Calculated properties

With SevenNet-0 (machine-learned potential), we obtain for hexagonal NbFe6Si6 (P6/mmm, hexagonal) a conventional cell volume of 153.8 Å³ and a number of atoms in the cell of 13.
With optB86b-vdW, we obtain for MoSi2-type Hf2Cu a conventional cell volume of 110.1 Å³, a number of formula units Z of 2 and a volume per atom of 18.35 Å³.
Calculations on trigonal BaLu2Rh6 (P-3m1, trigonal) with PBE yield a conventional cell volume (18 atoms) of 332.8 Å³ and a volume per atom of 18.49 Å³.
Calculations on Sr2CaH6 (P-3m1) with r2SCAN+rVV10 yield a conventional cell volume of 138.6 Å³ and a number of atoms in the cell of 9.
With PBEsol0, we obtain for Sc2Y2GaN5 (R-3m) a conventional cell volume (hexagonal axes, 30 atoms) of 357.3 Å³.
With PET-OMat-S (machine-learned potential), we obtain for monoclinic Cd6Te2S3Se (Cm, monoclinic) a conventional cell volume of 718.0 Å³, a number of atoms in the cell of 24 and a volume per atom of 29.92 Å³.
With r2SCAN+rVV10, we obtain for Na2CeUSe4 (P2/m) a conventional cell volume (Z = 1) of 216.6 Å³ and a volume per atom of 27.08 Å³.
With r2SCAN+rVV10, we obtain for orthorhombic RbPa2Se5 (Immm, orthorhombic) a conventional cell volume (16 atoms) of 456.8 Å³.
Calculations on MgSn2ZnO4 (P4mm) with r2SCAN+rVV10 yield a conventional cell volume of 115.3 Å³ and a number of formula units Z of 1.
Calculations on Fe5Ni (P-1) with SevenNet-0 (machine-learned potential) yield a conventional cell volume of 69.99 Å³ and a number of formula units Z of 1.
Calculations on cubic SiF3 (Fm-3m, cubic) with WC yield a conventional cell volume (Z = 8) of 466.7 Å³.
With HSE06, we obtain for orthorhombic CdZnSeS (Pmm2, orthorhombic) a conventional cell volume of 96.84 Å³, a number of formula units Z of 1 and a volume per atom of 24.21 Å³.
Calculations on trigonal HfTi5C4 (P3m1, trigonal) with PET-OMat-S (machine-learned potential) yield a conventional cell volume of 128.8 Å³, a number of formula units Z of 1 and a volume per atom of 12.88 Å³.
With r2SCAN+rVV10, we obtain for meisserite (Na5UO2(HSO4)(SO4)3·H2O) a conventional cell volume of 769.9 Å³ and a number of atoms in the cell of 64.
With PBEsol, we obtain for Na2H4InO4Br (P4/nmm) a conventional cell volume (Z = 2) of 324.6 Å³ and a volume per atom of 13.53 Å³.
With r2SCAN-L, we obtain for cubic W6SiAs (Pm-3, cubic) a conventional cell volume of 122.4 Å³ and a number of atoms in the cell of 8.
Calculations on triclinic AgZnGaSe3 (P1, triclinic) with r2SCAN yield a conventional cell volume (6 atoms) of 145.0 Å³.
Calculations on RuRhPtAl3 (Amm2) with PET-OMAD-S (machine-learned potential) yield a conventional cell volume of 160.6 Å³ and a number of atoms in the cell of 12.
Calculations on MgSn3Se4S2Cl2 (P-3m1) with r2SCAN+rVV10 yield a conventional cell volume of 296.6 Å³ and a number of formula units Z of 1.
Calculations on cubic Mo6GaSb (Pm-3, cubic) with mBEEF yield a conventional cell volume (8 atoms) of 124.0 Å³ and a volume per atom of 15.50 Å³.
Calculations on SrBi2SnS5 (P3m1) with r2SCAN yield a conventional cell volume (Z = 1) of 241.8 Å³.
With r2SCAN+rVV10, we obtain for orthorhombic BaTm2Te4 (Pnma, orthorhombic) a conventional cell volume (Z = 4) of 959.3 Å³ and a volume per atom of 34.26 Å³.
With PET-OMat-S (machine-learned potential), we obtain for tetragonal GeSiS4 (I-4, tetragonal) a conventional cell volume of 293.3 Å³, a number of formula units Z of 2 and a volume per atom of 24.44 Å³.
With PBEsol, we obtain for rhombohedral LaBi2FeO6 (R3, rhombohedral) a conventional cell volume (hexagonal axes, Z = 3) of 440.7 Å³ and a volume per atom of 14.69 Å³.
With r2SCAN+rVV10, we obtain for monoclinic AuTe2Se (C2/m, monoclinic) a conventional cell volume of 201.8 Å³ and a number of atoms in the cell of 8.
Calculations on tetragonal VMoN (P4/nmm, tetragonal) with PBEsol yield a conventional cell volume (Z = 2) of 64.95 Å³ and a volume per atom of 10.82 Å³.
With MACE-MPA-0 (machine-learned potential), we obtain for Nd2CuO4 (I4/mmm) a conventional cell volume of 195.3 Å³ and a number of formula units Z of 2.
Calculations on trigonal NaGaSSe (P3m1, trigonal) with r2SCAN+D3(BJ) yield a conventional cell volume (4 atoms) of 95.96 Å³.
With r2SCAN+rVV10, we obtain for orthorhombic K3S2 (Immm, orthorhombic) a conventional cell volume of 664.2 Å³, a number of formula units Z of 4 and a volume per atom of 33.21 Å³.
Calculations on tetragonal Hf4CoPt (I422, tetragonal) with r2SCAN yield a conventional cell volume (12 atoms) of 227.6 Å³.
With r2SCAN+rVV10, we obtain for trigonal Co2NiTe6 (P-31m, trigonal) a conventional cell volume of 203.5 Å³ and a number of atoms in the cell of 9.
With PBE, we obtain for monoclinic La2YLuO6 (Pm, monoclinic) a conventional cell volume (Z = 1) of 150.0 Å³.